Calculated properties

When rhombohedral InMoO3 (indium molybdenum oxide) (space group R3c) is calculated with a switching path (energies and Berry phases in r2SCAN+U), the intrinsic coercive field is 28.8 MV/cm.